Simulation summary

- WTaZr2Si2 [Pmn21]: r2SCAN unit cell volume (Z = 2) 208.4 Å³
- Cu2ZnGa2S5 [Cm]: r2SCAN unit cell volume (Z = 2) 375.9 Å³
- GaPdF7 [C2/c]: r2SCAN+rVV10 conventional cell volume (Z = 8) 888.5 Å³
- Al5InAs3Sb3 [P3m1]: r2SCAN volume of the conventional unit cell (Z = 1) 324.4 Å³, volume per atom 27.03 Å³